HfTi2Ta2N5 in R-3m | DFT (PBEsol) | formation energy -1.57 eV/atom
Na3OCl in Pm-3m, F_{O}, at the allowed chemical potentials that minimize its formation energy | r2SCAN with HSE06 band edges (remark: further charges may be stable) | formation energy with Fermi level in mid gap -0.68 eV
LaNiPtAl in R3m | r2SCAN meta-GGA | electrons per atom (filled shells, Pt 5d) 9.0 | band centre from the Fermi level (filled shells, Pt 5d) -3.92 eV | electrons per atom (filled shells, Al 3p) 2.2 | band centre from the Fermi level (filled shells, Al 3p) -3.18 eV
Ag6GeO4(SO4) in I41/amd, CB electrons | HSE06+SOC | highest power factor over relaxation time (300 K) 3.3 ×10¹⁰ W/(m K² s) | highest power factor over relaxation time (600 K) 8.7 ×10¹⁰ W/(m K² s) | highest power factor over relaxation time (900 K) 16 ×10¹⁰ W/(m K² s)